Compound & Symmetry & Functional & Theoretical smallest direct gap [eV] & Theoretical fundamental gap including spin–orbit effects [eV] & Theoretical direct band gap with SOC [eV] \\
\hline
YGeSbO5 & Pbca, orthorhombic & hybrid DFT (HSE06) & 4.50 & 4.46 & 4.48 \\